Computed values

BeSnPSb [Cc] by HSE06 hybrid DFT => theoretical minimum direct energy gap 0.890 eV, G<sub>VRH</sub> 44.77 GPa, Young's modulus E in the Hill approximation 109.3 GPa, Poisson's ratio (Voigt–Reuss–Hill average) 0.221, longitudinal sound speed in the polycrystalline material 5.013 km s⁻¹, speed of sound (shear waves, polycrystal) 3.000 km s⁻¹